According to r2SCAN, ScMoNi6 (Pmm2) has a cell volume V of 95.68 Å³ and a number of formula units Z of 1.
According to optB88-vdW, trigonal Ga6N4PAs (No. 156) has a cell volume V of 182.0 Å³ and a number of formula units Z of 1.
At the LDA level, PdCoO2 delafossite shows a cell volume V (hexagonal axes) of 117.9 Å³ and a number of formula units Z of 3.
At the vdW-DF3-opt2 level, WO3 (P4/nmm) shows a cell volume V (8 atoms) of 112.2 Å³.
According to SevenNet-l3i5 (machine-learned potential), monoclinic Ag5Au7Sb4O16 (No. 3) has a cell volume V (Z = 1) of 492.8 Å³.
According to vdW-DF-cx, CdI2-type SiS2 has a cell volume V of 54.01 Å³ and a number of formula units Z of 1.
At the PBEsol level, Ra4S3O (C2/m) shows a cell volume V of 491.1 Å³, a number of formula units Z of 2 and a volume per atom of 30.69 Å³.
At the rSCAN level, rhombohedral Ag6AsPS6 (No. 146) shows a cell volume V (hexagonal axes, Z = 3) of 898.4 Å³.
At the SevenNet-0 (machine-learned potential) level, Pt2GeSi (Pmn21) shows a cell volume V of 130.6 Å³ and a number of atoms in the cell of 8.
According to LDA, OsS2 (Pnnm) has a cell volume V (Z = 2) of 91.07 Å³ and a volume per atom of 15.18 Å³.
According to r2SCAN, tetragonal PbB2Se4 (No. 97) has a cell volume V (14 atoms) of 312.8 Å³.
According to r2SCAN, orthorhombic K3TlP2 (No. 72) has a cell volume V of 775.2 Å³ and a number of atoms in the cell of 24.
According to PET-OMat-S (machine-learned potential), orthorhombic VSnS3Se (No. 46) has a cell volume V (24 atoms) of 556.0 Å³.
According to EAM (force field), rhombohedral Pt2Ni3 (No. 166) has a cell volume V (hexagonal axes, 15 atoms) of 184.5 Å³.
According to r2SCAN, orthorhombic Nb3Co8Al (No. 47) (remark: doubtful) has a cell volume V (12 atoms) of 146.8 Å³.
At the MACE-MPA-0 (machine-learned potential) level, PbRuSe4 (Cmmm) shows a cell volume V (Z = 2) of 328.5 Å³ and a volume per atom of 27.38 Å³.
At the r2SCAN level, orthorhombic KSrVO4 (No. 62) shows a cell volume V of 431.5 Å³ and a number of formula units Z of 4.
At the HSE06 level, pavonite (AgBi3S5) shows a cell volume V (Z = 4) of 905.8 Å³.
According to r²SCAN+SOC, orthorhombic Ag9Li (No. 47) has a cell volume V of 170.4 Å³, a number of atoms in the cell of 10 and a volume per atom of 17.04 Å³.
At the r2SCAN level, Co2MoTe6 (P-31m) shows a cell volume V of 206.5 Å³ and a number of atoms in the cell of 9.
At the PBEsol level, Cs2NaInBr3Cl3 (Fmm2) shows a cell volume V of 1259 Å³ and a number of atoms in the cell of 40.
At the PBEsol level, NaLiTeO4 (I-4) shows a cell volume V of 229.2 Å³ and a number of formula units Z of 2.
At the PBEsol level, cubic Zr2Ir6B (No. 225) shows a cell volume V (36 atoms) of 518.0 Å³.
According to PET-OMAD-S (machine-learned potential), orthorhombic SbNbTe4 (No. 65) has a cell volume V (Z = 2) of 391.2 Å³.
According to PET-OMAD-S (machine-learned potential), rhombohedral NaScS2 (No. 166) has a cell volume V (hexagonal axes, Z = 3) of 235.9 Å³.
At the r2SCAN level, trigonal Yb2Th3 (No. 164) shows a cell volume V (Z = 1) of 163.1 Å³.
At the PET-OMat-S (machine-learned potential) level, orthorhombic MgHgZnSe3 (No. 25) shows a cell volume V (12 atoms) of 324.0 Å³.
At the PBEsol level, tetragonal Cd3SnS3Se (No. 123) shows a cell volume V (8 atoms) of 170.0 Å³ and a volume per atom of 21.25 Å³.
At the MACE-MPA-0 (machine-learned potential) level, monoclinic Ga3Sn (No. 8) shows a cell volume V of 183.1 Å³ and a number of formula units Z of 2.
At the SevenNet-0 (machine-learned potential) level, La2PbHfO6 (R3) shows a cell volume V (hexagonal axes, 30 atoms) of 502.8 Å³ and a volume per atom of 16.76 Å³.
At the r²SCAN+U level, orthorhombic Lu2VO5 (No. 62) shows a cell volume V of 403.5 Å³ and a number of formula units Z of 4.
According to PBEsol, dolomite-type BaTi(BO3)2 has a cell volume V (hexagonal axes, Z = 3) of 357.0 Å³.